First-principles data

Task: estimate the DFT (r2SCAN) result for Ga5RuZr [P4/mmm].
Answer: energy above the hull (EAH) 32 meV/atom, E_coh 4.21 eV per atom, electronic DOS g(E_F) 0.33 per eV per atom, Sommerfeld parameter γ from the bare DOS at E_F 5.46 mJ/(mol K²) and calculated density 7.61 g cm⁻³

Q: What does r2SCAN+rVV10 give for Tc2HgLaO8 [P-3m1]?
A: The energy above the hull (EAH) is 138 meV/atom, the E_coh is 5.22 eV per atom, the electronic DOS g(E_F) is 0.41 per eV per atom, the Sommerfeld parameter γ from the bare DOS at E_F is 11.6 mJ/(mol K²), the calculated density is 4.37 g cm⁻³ and the energy of formation including the spin-orbit interaction is -1.792 eV per atom.

Q: What does DFT (r2SCAN) give for HfVSi [P4/nmm]?
A: The vibrational contribution to the entropy at 50 K is 4.8 J/(mol K), the vibrational contribution to the entropy at 100 K is 20.1 J/(mol K), the vibrational contribution to the entropy at 200 K is 51.6 J/(mol K), the vibrational contribution to the entropy at 298 K is 76.2 J/(mol K), the vibrational contribution to the entropy at 600 K is 125.1 J/(mol K) and the vibrational contribution to the entropy at 1000 K is 162.3 J/(mol K).

Q: What does DFT (r2SCAN) give for L12 MnZn3 [Pm-3m]?
A: The energy above the hull (EAH) is 0.0 meV/atom, the E_coh is 2.01 eV per atom, the electronic DOS g(E_F) is 0.37 per eV per atom, the Sommerfeld parameter γ from the bare DOS at E_F is 3.48 mJ/(mol K²) and the calculated density is 7.54 g cm⁻³.

Q: What does DFT (r2SCAN) give for GaNi2Zr2 [P4/mbm]?
A: The energy above the hull (EAH) is 25 meV/atom, the E_coh is 5.28 eV per atom, the electronic DOS g(E_F) is 0.58 per eV per atom, the Sommerfeld parameter γ from the bare DOS at E_F is 6.85 mJ/(mol K²) and the calculated density is 7.65 g cm⁻³.

Task: estimate the PET-OMAD-S (machine-learned potential) result for Ni2TaMg [P4/mmm].
Answer: lowest zone-centre optic mode frequency (negative when imaginary) 146.8 1/cm, mean linear thermal expansivity at 300 K 8.997 ppm/°C, mode-averaged Grüneisen parameter at T = 300 K 1.039, C_P(T = 300 K) 95.04 J/(mol K) and 298.15 K entropy 134.12 J/(mol K)

Task: estimate the harmonic phonons in HSE06 (as a correction to r2SCAN's, with PBEsol's Born charges) result for GdGaO3 [Pnma].
Answer: S_vib (298 K, HSE06) 102.0 J/(mol K), C_V (298 K, harmonic, HSE06) 98.5 J/(mol K), first phononic band gap edge ratio ω_top/ω_bottom from HSE06 (1 when there is no gap) 1.05, highest zone-centre mode wavenumber from HSE06 neglecting LO/TO splitting 685 1/cm, frequency of the most unstable phonon mode in HSE06 (negative, or 0 if all modes are stable) 0 1/cm and lowest zone-center optical phonon frequency (HSE06, imaginary shown as negative) 89 1/cm

Q: What does DFT (r2SCAN) give for Hf6Cr5Si7 [Pnma]?
A: The E_coh is 5.50 eV per atom, the electronic DOS g(E_F) is 0.51 per eV per atom, the Sommerfeld parameter γ from the bare DOS at E_F is 21.8 mJ/(mol K²), the calculated density is 9.13 g cm⁻³ and the energy of formation including the spin-orbit interaction is -0.601 eV per atom.

Task: estimate the DFT-PBEsol result for Zr3N4 [C2/m].
Answer: lowest zone-centre optic mode frequency (negative when imaginary) 119.6 1/cm, mean linear thermal expansivity at 300 K 6.387 ppm/°C, mode-averaged Grüneisen parameter at T = 300 K 1.588, C_P(T = 300 K) 133.49 J/(mol K) and 298.15 K entropy 126.35 J/(mol K)

Task: estimate the PBEsol+DMFT result for IrCrSe [Cmcm] (in the CrIrTe lattice).
Answer: electronic specific heat coefficient 3.921 mJ/(mol K²)

Task: estimate the DFT (r2SCAN) result for GaCoGe [P4/nmm].
Answer: vibrational contribution to the entropy at 50 K 6.0 J/(mol K), vibrational contribution to the entropy at 100 K 26.7 J/(mol K), vibrational contribution to the entropy at 200 K 65.4 J/(mol K), vibrational contribution to the entropy at 298 K 92.4 J/(mol K), vibrational contribution to the entropy at 600 K 142.8 J/(mol K) and vibrational contribution to the entropy at 1000 K 180.6 J/(mol K)

Q: What does DFT (r2SCAN) give for AlHfC2 [P4/mmm]?
A: The 298.15 K entropy is 82.16 J/(mol K).

Task: estimate the PBEsol+DMFT result for Ta3Fe7CoSn [R3m].
Answer: electronic specific heat coefficient 113.39 mJ/(mol K²)

Task: estimate the DFT (r2SCAN) result for Ag2GeO3 [P212121].
Answer: heat capacity C_v at 50 K 40.2 J/(mol K), heat capacity C_v at 100 K 70.8 J/(mol K), heat capacity C_v at 200 K 103.8 J/(mol K), heat capacity C_v at 298 K 120.6 J/(mol K), heat capacity C_v at 600 K 140.4 J/(mol K) and heat capacity C_v at 1000 K 145.8 J/(mol K)

Q: What does DFT (r2SCAN) give for Ir2CrMo [P4/mmm]?
A: The energy above the hull (EAH) is 28 meV/atom, the E_coh is 6.11 eV per atom, the electronic DOS g(E_F) is 0.71 per eV per atom, the Sommerfeld parameter γ from the bare DOS at E_F is 6.72 mJ/(mol K²), the calculated density is 15.52 g cm⁻³ and the energy of formation including the spin-orbit interaction is -0.265 eV per atom.

Q: What does PBEsol+DMFT give for Cu4NiTa [F-43m] (in the TaPtCu4 lattice)?
A: The electronic specific heat coefficient is 12.372 mJ/(mol K²).

Q: What does PET-OMAD-S (machine-learned potential) give for ZrY2P3 [I4/mmm]?
A: The lowest zone-centre optic mode frequency (negative when imaginary) is 95.12 1/cm, the mean linear thermal expansivity at 300 K is 11.93 ppm/°C, the mode-averaged Grüneisen parameter at T = 300 K is 1.869, the C_P(T = 300 K) is 138.06 J/(mol K) and the 298.15 K entropy is 167.70 J/(mol K).

Q: What does r2SCAN+rVV10 give for amorphous Ti30Nb26Ta24Hf20 oxide (remark: a learned potential made the glass)?
A: The S_vib(300 K) is 2.32 k_B per atom and the E_ZPE is 72.0 meV/atom.

Q: What does DFT (r2SCAN) give for Mg5Al2Sn [I4/mcm]?
A: The energy above the hull (EAH) is 124 meV/atom, the E_coh is 2.36 eV per atom, the electronic DOS g(E_F) is 0.45 per eV per atom, the Sommerfeld parameter γ from the bare DOS at E_F is 8.40 mJ/(mol K²), the calculated density is 2.78 g cm⁻³ and the energy of formation including the spin-orbit interaction is 0.015 eV per atom.

Task: estimate the DFT (r2SCAN) result for monoclinic SiP2O7.
Answer: heat capacity C_v at 50 K 10 J/(mol K), heat capacity C_v at 100 K 39 J/(mol K), heat capacity C_v at 200 K 100 J/(mol K), heat capacity C_v at 298 K 143 J/(mol K), heat capacity C_v at 600 K 206 J/(mol K) and heat capacity C_v at 1000 K 231 J/(mol K)

Task: estimate the DFT (r2SCAN) result for Ba8PtAs2 [C2/m].
Answer: energy above the hull (EAH) 77 meV/atom, E_coh 3.27 eV per atom, electronic DOS g(E_F) 0.72 per eV per atom, Sommerfeld parameter γ from the bare DOS at E_F 18.6 mJ/(mol K²), calculated density 4.48 g cm⁻³ and energy of formation including the spin-orbit interaction -0.737 eV per atom

Q: What does r2SCAN+rVV10 give for ZnTbRbTe3 [Cmcm]?
A: The heat capacity C_v at 50 K is 83.4 J/(mol K), the heat capacity C_v at 100 K is 124.8 J/(mol K), the heat capacity C_v at 200 K is 142.8 J/(mol K), the heat capacity C_v at 298 K is 146.4 J/(mol K), the heat capacity C_v at 600 K is 148.8 J/(mol K) and the heat capacity C_v at 1000 K is 149.4 J/(mol K).

Task: estimate the r2SCAN+DMFT at 600 K with a fixed double counting result for Y4MgFe [F-43m] (double counting: fixed, bands: r2scan, kelvin: 600).
Answer: share of the density of states projected onto magnetic ions at the poorer gap edge in dynamical mean-field theory (0 if there is no gap or a wide band sets it) 0.00 % and electronic heat capacity coefficient by DMFT 24.6 mJ/(mol K²)

Q: What does r2SCAN, quasi-harmonic to first order, at constant pressure, with the electrons' part, if any give for Th3P2N2 [R-3m]?
A: The C_p(300 K) from r2SCAN is 154.7 J/(mol K).

Q: What does DFT (r2SCAN) give for CoHfSi [Cmcm]?
A: The energy above the hull (EAH) is 46 meV/atom, the E_coh is 6.01 eV per atom, the electronic DOS g(E_F) is 0.38 per eV per atom, the Sommerfeld parameter γ from the bare DOS at E_F is 2.64 mJ/(mol K²), the calculated density is 10.34 g cm⁻³ and the energy of formation including the spin-orbit interaction is -0.759 eV per atom.

Task: estimate the DFT (r2SCAN) result for NiCoY2 [Amm2].
Answer: energy above the hull (EAH) 47 meV/atom, E_coh 4.60 eV per atom, electronic DOS g(E_F) 0.61 per eV per atom, Sommerfeld parameter γ from the bare DOS at E_F 5.72 mJ/(mol K²) and calculated density 5.93 g cm⁻³

Task: estimate the DFT (r2SCAN) result for FeSeS [P21/c].
Answer: vibrational contribution to the entropy at 50 K 1.8 J/(mol K), vibrational contribution to the entropy at 100 K 12.3 J/(mol K), vibrational contribution to the entropy at 200 K 41.1 J/(mol K), vibrational contribution to the entropy at 298 K 65.1 J/(mol K), vibrational contribution to the entropy at 600 K 113.7 J/(mol K) and vibrational contribution to the entropy at 1000 K 150.9 J/(mol K)

Task: estimate the DFT (r2SCAN) result for Cd2RhO4 [Pbam].
Answer: energy above the hull (EAH) 32 meV/atom, E_coh 3.80 eV per atom, electronic DOS g(E_F) 0.47 per eV per atom, Sommerfeld parameter γ from the bare DOS at E_F 7.70 mJ/(mol K²) and calculated density 7.73 g cm⁻³

Q: What does DFT (r2SCAN) give for NiCuAsS2 [Cmc21]?
A: The energy above the hull (EAH) is 7 meV/atom, the E_coh is 3.82 eV per atom, the electronic DOS g(E_F) is 0.40 per eV per atom, the Sommerfeld parameter γ from the bare DOS at E_F is 4.70 mJ/(mol K²) and the calculated density is 5.43 g cm⁻³.

Q: What does DFT (r2SCAN) give for SnNi5B [P4/mmm]?
A: The energy above the hull (EAH) is 97 meV/atom, the E_coh is 4.81 eV per atom, the electronic DOS g(E_F) is 0.66 per eV per atom, the Sommerfeld parameter γ from the bare DOS at E_F is 10.92 mJ/(mol K²), the calculated density is 8.99 g cm⁻³ and the energy of formation including the spin-orbit interaction is -0.134 eV per atom.

Task: estimate the DFT (r2SCAN) result for SnSc3 [P63/mmc].
Answer: energy above the hull (EAH) 0.0 meV/atom, E_coh 4.35 eV per atom, electronic DOS g(E_F) 0.49 per eV per atom, Sommerfeld parameter γ from the bare DOS at E_F 4.60 mJ/(mol K²), calculated density 4.62 g cm⁻³ and energy of formation including the spin-orbit interaction -0.509 eV per atom

Task: estimate the PBEsol+DMFT result for the (110) facet of AlCuRhSc [F-43m] (6.5-Å-thick slab).
Answer: electronic specific heat coefficient 6.452 mJ/(mol K²)